Task: estimate the DFT (r2SCAN) result for amorphous Hf0.6Sc0.4O1.8 on Si (remark: a learned potential made the glass; this method failed its lab check).
Answer: gate dielectric density 7.008 g/cm^3 and optical permittivity of the dielectric 4.088

Task: estimate the DFT (r2SCAN) result for a film of TmO1.09N0.27 on Si (remark: a learned potential made the glass; this method failed its lab check).
Answer: gate dielectric density 9.029 g/cm^3 and optical permittivity of the dielectric 4.261

Task: estimate the DFT (r2SCAN) result for amorphous Ga0.5Ta0.5O1.45N0.36 on GaN (remark: a learned potential made the glass).
Answer: gate dielectric density 6.294 g/cm^3 and optical permittivity of the dielectric 4.034

Task: estimate the DFT (r2SCAN) result for a film of Si0.7Sc0.3O1.85 on GaN (remark: a learned potential made the glass).
Answer: gate dielectric density 2.53 g/cm^3 and optical permittivity of the dielectric 2.53

Q: What does DFT (r2SCAN) give for amorphous Ta2Ti2O9 on 4H-SiC (remark: a learned potential made the glass)?
A: The gate dielectric density is 5.246 g/cm^3 and the optical permittivity of the dielectric is 4.205.

Q: What does DFT (r2SCAN) give for a film of LaO0.91N0.39 on ML MoTe2 (remark: a learned potential made the glass; this method failed its lab check)?
A: The gate dielectric density is 5.761 g/cm^3 and the optical permittivity of the dielectric is 4.998.

Q: What does DFT (r2SCAN) give for a film of Al0.5Si0.5N1.17 on ML MoTe2 (remark: a learned potential made the glass; this method failed its lab check)?
A: The gate dielectric density is 2.800 g/cm^3 and the optical permittivity of the dielectric is 3.955.

Q: What does DFT (r2SCAN) give for a film of Ge0.9Ta0.1O2.05 on 4H-SiC (remark: a learned potential made the glass)?
A: The gate dielectric density is 3.858 g/cm^3 and the optical permittivity of the dielectric is 2.632.

Q: What does DFT (r2SCAN) give for a film of Mg0.7P0.3O1.45 on GaN (remark: a learned potential made the glass)?
A: The gate dielectric density is 2.707 g/cm^3 and the optical permittivity of the dielectric is 2.442.

Task: estimate the DFT (r2SCAN) result for a film of Mg0.7Sc0.3O1.15 on GaN (remark: a learned potential made the glass).
Answer: gate dielectric density 3.198 g/cm^3 and optical permittivity of the dielectric 3.325

Task: estimate the DFT (r2SCAN) result for a film of SiO2 on ML WSe2 (remark: a learned potential made the glass; this method failed its lab check).
Answer: gate dielectric density 2.308 g/cm^3 and optical permittivity of the dielectric 2.179

Task: estimate the DFT (r2SCAN) result for a film of Hf0.8La0.2O1.9 on Si (remark: a learned potential made the glass; this method failed its lab check).
Answer: gate dielectric density 8.178 g/cm^3 and optical permittivity of the dielectric 4.008